DFT results

- Cu2BeGeTe4 in I-4, no. 82: HSE06+D3 unit-cell volume 390.4 Å³, number of atoms in the cell 16
- Ag3AsS3 in R3c, no. 161: PET-OMat-S (machine-learned potential) (remark: doubtful: it relaxed to a cell whose proportions differ from the given one's by over 8%) unit-cell volume (hexagonal axes) 956.8 Å³, number of atoms in the cell 42